Simulation summary

[HSE06 hybrid DFT] a-O63.64La18.18Si18.18, vanadium-for-lanthanum substitution (remark: this method missed its lab check; a learned potential made the glass): standard deviation over sites of the vertical level above valence band (charge +2 to +1) = 0.83 eV, standard deviation over sites of the vertical level above valence band (charge +1 to +2) = 0.38 eV, standard deviation over sites of the vertical level above valence band (charge +1 to 0) = 0.70 eV, standard deviation over sites of the vertical level above valence band (charge 0 to +1) = 0.37 eV, standard deviation over sites of the vertical level above valence band (charge -1 to 0) = 0.32 eV
[r2SCAN meta-GGA] Ba3Ag3Al2CdGe6 (F222): energy of formation = -0.41 eV per atom
[the study of a defect (r²SCAN, against HSE06's band edges, with one trapped carrier's self-interaction removed)] Sn7GeO16 (Immm), Ti on Ge's site: defect's formation energy in mid-gap, under the growth that favours it = -0.04 eV
[r²SCAN+rVV10] Ba3CaSb2 (Immm): states at the Fermi level = 0.37 per eV per atom